Simulation summary

Calculations on amorphous Al57Hf43 oxide with r2SCAN (remark: a learned potential made the glass) yield a dielectric constant κ (static) of 13.909. With r2SCAN, we obtain for TiO₂-SiO₂-Nb₂O₅ glass (molar ratio 42.4:40:17.6) (remark: a learned potential made the glass) a dielectric constant κ (static) of 13.399. Calculations on HfO₂-La₂O₃-Ta₂O₅ glass (molar ratio 71:16.1:12.9) with r2SCAN (remark: a learned potential made the glass) yield a dielectric constant κ (static) of 20.653. Calculations on amorphous Ta10Te90 oxide with r2SCAN (remark: a learned potential made the glass) yield a dielectric constant κ (static) of 25.989. With r2SCAN, we obtain for amorphous In48Mg24Ga20Zn8 oxide (remark: a learned potential made the glass) a dielectric constant κ (static) of 14.235. Calculations on amorphous Al77Y23 oxide with r2SCAN (remark: a learned potential made the glass) yield a dielectric constant κ (static) of 10.016. Calculations on K₂O/TiO₂-doped SiO₂ glass (7 mol% K₂O and 6.4 mol% TiO₂) with r2SCAN (remark: a learned potential made the glass) yield a dielectric constant κ (static) of 5.033. Calculations on amorphous B59Mg24Ge17 oxide with r2SCAN (remark: a learned potential made the glass) yield a dielectric constant κ (static) of 5.425. With r2SCAN, we obtain for Te₇₀Si₂₂As₈ glass (remark: a learned potential made the glass) a dielectric constant κ (static) of 18.706. Calculations on Se₄₅Te₃₀Ge₂₅ glass with r2SCAN (remark: a learned potential made the glass) yield a dielectric constant κ (static) of 11.915. Calculations on amorphous La55Zr23Lu22 oxynitride with 47% N with r2SCAN (remark: a learned potential made the glass) yield a dielectric constant κ (static) of 24.659. Calculations on Al₂O₃-HfO₂ glass (31.9 mol% HfO₂, balance Al₂O₃) with r2SCAN (remark: a learned potential made the glass) yield a dielectric constant κ (static) of 10.072. With r2SCAN, we obtain for amorphous Ge41As21Se38 (remark: a learned potential made the glass) a dielectric constant κ (static) of 17.732. Calculations on Ga₂O₃-Al₂O₃-ZnO glass (molar ratio 30:23.8:46.2) with r2SCAN (remark: a learned potential made the glass) yield a dielectric constant κ (static) of 11.150. Calculations on Al₂O₃/La₂O₃-doped HfO₂ glass (5.4 mol% Al₂O₃ and 3.3 mol% La₂O₃) with r2SCAN (remark: a learned potential made the glass) yield a dielectric constant κ (static) of 19.763. Calculations on Se₅₅Ge₂₇As₁₈ glass with r2SCAN (remark: a learned potential made the glass) yield a dielectric constant κ (static) of 10.367. Calculations on amorphous Si88Sr7Ge5 oxide with r2SCAN (remark: a learned potential made the glass) yield a dielectric constant κ (static) of 4.288. Calculations on amorphous H50Si32N18 at 1.859 g/cm³ with r2SCAN (remark: a learned potential made the glass) yield a dielectric constant κ (static) of 5.99. Calculations on ZrO₂/Ta₂O₅-doped HfO₂ glass (14.5 mol% ZrO₂ and 3.6 mol% Ta₂O₅) with r2SCAN (remark: a learned potential made the glass) yield a dielectric constant κ (static) of 19.612. With r2SCAN, we obtain for Hf₀.₇₁Al₀.₁₉Zr₀.₁O₁.₂₅N₀.₄₄ glass (remark: a learned potential made the glass) a dielectric constant κ (static) of 21.3. Calculations on TiO₂-La₂O₃-GeO₂ glass (molar ratio 65.2:12.4:22.5) with r2SCAN (remark: a learned potential made the glass) yield a dielectric constant κ (static) of 21.701. With r2SCAN, we obtain for B₂O₃-ZnO-SiO₂ glass (molar ratio 25.8:37.7:36.5) (remark: a learned potential made the glass) a dielectric constant κ (static) of 6.076. Calculations on amorphous La50Nb19Hf17Bi14 oxide with r2SCAN (remark: a learned potential made the glass) yield a dielectric constant κ (static) of 22.9. Calculations on SiO₂-SrO glass (molar ratio 74:26) with r2SCAN (remark: a learned potential made the glass) yield a dielectric constant κ (static) of 6.605.